Formula & Space group & Functional & N(E_F) [per eV per atom] \\
\hline
MoRh2 & Pnma & DFT (r2SCAN) & 0.62 \\
Cu3InS4 & Pmn21 & DFT (r2SCAN) & 0.61 \\
MgNiGe2 & P4/nmm & DFT (r2SCAN) & 0.30 \\
ordered Hf0.5Zr0.5B2 & Pmmm & DFT (r2SCAN) & 0.092 \\
Ba3Bi2F & Cmcm & r2SCAN+rVV10 & 0.24 \\
La2Au4ZnAl3 & P-4m2 & DFT (r2SCAN) & 0.58 \\
La2Cu4AuSn3 & P-4m2 & DFT (r2SCAN) & 0.44 \\
YbPtIn & P-62m & DFT (r2SCAN) & 0.88 \\
Rb & I41/amd & DFT (r2SCAN) & 0.88 \\
TiCo4Pt & F-43m & DFT (r2SCAN) & 1.11 \\
Ti4GaAl5 & P4/m & DFT (r2SCAN) & 0.57 \\
Cs2MgInSb2 & Ibam & r2SCAN+rVV10 & 0.13 \\
La2MgNi9 & R3m & DFT (r2SCAN) & 0.72 \\
Mg4Rh2GaSi & P-6m2 & DFT (r2SCAN) & 0.42 \\
YbO & Fm-3m & DFT (r2SCAN) & 0.51 \\
Nb2IrGa & Pmmm & DFT (r2SCAN) & 0.54 \\